Computed values

Task: estimate the LDA result for Mn₃Pt₁₂Cu in P4/mmm, #123.
Answer: magnetic moment per atom 0.8 μB/atom

Task: estimate the r2SCAN + spin-orbit coupling result for positive charge carriers (holes) in ordered Cd₀.₆Zn₀.₄Te₀.₂Se₀.₈ in Imm2, #44 (remark: The undoped crystal's own electrons and holes change the coefficient by 10 μV/K or more up to 10¹⁸ per cm³ at 900 K, and the second set's often at heavier doping and lower temperature too. Those values hang on the gap, and on giving electrons and holes the same relaxation time. r2SCAN usually makes a gap too narrow. HSE06 gives these bands a gap of 1.21 eV).
Answer: Seebeck coefficient S at room temperature and doping concentration 1e+18 cm⁻³ 505 uV/K, Seebeck coefficient S at room temperature and doping concentration 1e+19 cm⁻³ 308 uV/K, Seebeck coefficient S at room temperature and doping concentration 1e+20 cm⁻³ 119 uV/K and Seebeck coefficient S at room temperature and doping concentration 1e+21 cm⁻³ 17 uV/K